[r²SCAN shifted to the HSE06 gap] cubic K4NaCu3F12 [Im-3m]: photovoltaic efficiency limit of a 0.5 μm film from direct optical transitions = 33.5 %